First-principles data

- WSi2/Si(110) Schottky junction, with Sb segregation: r²SCAN interface energy 1.71 J/m²
- Pd2Si/6H-SiC(000-1) Schottky junction: r²SCAN interface energy 1.84 J/m²
- VB2 on β-Ga2O3(001): r²SCAN interface energy 2.16 J/m²
- RhPb2/4H-SiC(000-1) Schottky junction: r²SCAN interface energy 1.08 J/m²
- CuAl/AlGaAs2(001) Schottky junction: r²SCAN interface energy 0.96 J/m²
- Zr2Ni/O-terminated diamond(111) Schottky junction: r²SCAN interface energy -4.70 J/m²
- V3Sb on ZnO(10-10): r²SCAN interface energy -0.38 J/m²
- PtSi/ZnO(10-10) Schottky junction: r²SCAN interface energy 0.18 J/m²